Calculated properties

## hexagonal lithium phosphide
HSE06 hybrid DFT results
calculated smallest valence-to-conduction band separation at the same k-point: 2.82 eV
calculated electronic band gap E_g with SOC included: 1.28 eV

## Y3La4S8 (C2/m, #12)
r2SCAN+rVV10 results
bulk modulus B_0: 78 GPa

## Ru2LaP2 (I4/mmm, #139), (001) face, top layer P, then 2 Ru and, on the other side, top layer La, then P
r2SCAN meta-GGA results
γ_avg: 1.08 J/m²
directionally averaged mean tensile surface stress f: 0.1 N/m

## dhcp Y (P63/mmc)
r2SCAN meta-GGA results
average atomic basin volume of yttrium from Bader analysis: 32.3 Å^3

## SrAgO2 (C2/m), at 600 K
r2SCAN meta-GGA results
lattice thermal conductivity (κ_l) along [100]: 3.2 W m⁻¹ K⁻¹
lattice thermal conductivity κ_l in the b direction: 2.5 W m⁻¹ K⁻¹
lattice thermal conductivity κ_l in the c direction: 2.4 W m⁻¹ K⁻¹

## SrRuGa4 (Pmma)
r2SCAN meta-GGA results
unscreened plasma energy of the conduction electrons: 3.99 eV
minimum unscreened plasma energy over polarizations: 2.41 eV
lowest plasmon energy: 13.66 eV
solar absorptance at zero transmittance: 46 %
visible transmittance T_vis at a film thickness of 10 nm: 21 %
width of the hyperbolic region: 0.00 eV

## RhYLa2O6 (P2_1/c, #14), Mg incorporated on the La sublattice (Mg_{La})
HSE06 hybrid DFT results
acceptor ionization energy (0/-): 0.48 eV
(0/-) thermodynamic transition level below the conduction band edge: 3.15 eV

## Ir5TaTi4 (P4/mmm, #123)
r2SCAN meta-GGA results
Ti 3d PDOS at E_F (states/eV/Ti atom): 1.09
Ta 5d PDOS at E_F (states/eV/Ta atom): 0.60
Ir 5d PDOS at E_F (states/eV/Ir atom): 0.32